Simulation summary

DFT-PBEsol predicts that SrMgSi in P-6m2 (on the lattice of SrAlSi) has an average DOS within approximately ±0.2 eV of the Fermi level of 0.415 states/eV per atom, an average electron speed at the Fermi level of 3.177 10⁵ m/s, a Drude plasma energy ħω_p averaged over directions of 2.233 eV, a bare in-plane plasma frequency ω_p,ab of 2.469 eV, a ħω_p,c of 1.667 eV and a direction-averaged ρλ of 36.47 10⁻¹⁶ Ω m².
vdW-DF3-opt2 predicts that monoclinic scandium oxide fluoride in P21/c has an E_f of -3.97 eV/atom.